Calculated properties

Formula  Space group  Functional  Result
Ti2GaN MAX phase  -  r²SCAN  elastic modulus C11 328 GPa; elastic modulus C12 81.4 GPa; elastic modulus C33 302 GPa; elastic modulus C44 130 GPa; elastic modulus C66 123 GPa
tetragonal strontium disulfide  #140  r²SCAN+rVV10  ρ_calc 3.55 g/cm3; energy above the convex hull of competing phases 4 meV atom⁻¹; energy of cohesion 4.35 eV per atom